Calculated properties

monoclinic Li$_3$(SO$_3$)(OH) (P2$_1$/m) by r2SCAN+rVV10 -> mean electron mass 1.30 electron masses
monoclinic C$_{12}$H$_{16}$Br$_2$N$_4$NiO$_4$ (P2$_1$/c) by r2SCAN+rVV10 -> mean electron mass 4.10 electron masses
cubic SrCaAl$_4$O$_8$ (F$\bar{4}$3m) by r2SCAN+D3(BJ)-ATM -> mean electron mass 0.37 electron masses
Rb₂CaHfTe₄ (P2/m, #10) by r2SCAN+rVV10 -> mean electron mass 0.49 electron masses